Computed values

formula; space group; functional; conventional cell volume (Z = 2) [Å³]; volume per atom [Å³]
CaTaNb2O8; Cm; r2SCAN; 345.5; 14.40